Simulation summary

MS2 run on CdHg2ZnTe2S2 [Cm] (remark: doubtful: it includes the strain energy of another functional's geometry) finished: excess enthalpy over a mechanical mixture of Cm CdHg₂ZnTe₄ and Cm CdHg₂ZnS₄ = 48.94 meV per atom